[r2SCAN] beta-Si3N4, Al_Si–Hf_Si pair (remark: some electrons of Al_Si–Hf_Si(-2) may be the host's own; some electrons of Al_Si–Hf_Si(-3) may be the host's own): trap level E_t − E_v (-2/-3) = 4.77 eV
[HSE06] zircon (ZrSiO4), N_O center: trap level E_t − E_v (+2/+1) = 0.91 eV, trap depth E_c − E_t (+2/+1) = 5.53 eV, trap level E_t − E_v (+1/0) = 1.42 eV, trap depth E_c − E_t (+1/0) = 5.03 eV
[DD-RSH-CAM] Ag2InGaS4 (I-4, tetragonal), Va_Ag center, 2c (0, 0.5, 0.25) (remark: further charges may be stable): trap level E_t − E_v (+1/-1) = 0.29 eV, trap depth E_c − E_t (+1/-1) = 2.06 eV
[HSE06] Y4C7 (P2_1/c, monoclinic), H_i center: trap level E_t − E_v (+1/0) = 1.17 eV, trap depth E_c − E_t (+1/0) = 0.01 eV
[r²SCAN with HSE06 band edges] cubic GaAs, Va_Ga center: trap level E_t − E_v (-1/-2) = 0.53 eV, trap depth E_c − E_t (-1/-2) = 0.83 eV, trap level E_t − E_v (-2/-3) = 0.69 eV, trap depth E_c − E_t (-2/-3) = 0.66 eV
[DD-RSH-CAM] HgCd2O3 (R-3m), Li on Hg's site (remark: further charges may be stable): trap level E_t − E_v (0/-1) = 1.02 eV, trap depth E_c − E_t (0/-1) = 0.97 eV
[DD-RSH-CAM] beta-ZrNBr, Va_Br center: trap level E_t − E_v (+1/0) = 2.80 eV, trap depth E_c − E_t (+1/0) = 0.10 eV
[HSE06] CaLu2O4 (Pnma, orthorhombic), Lu_i center: trap level E_t − E_v (+3/+1) = 4.40 eV, trap depth E_c − E_t (+3/+1) = 0.95 eV, trap level E_t − E_v (+1/0) = 4.55 eV, trap depth E_c − E_t (+1/0) = 0.80 eV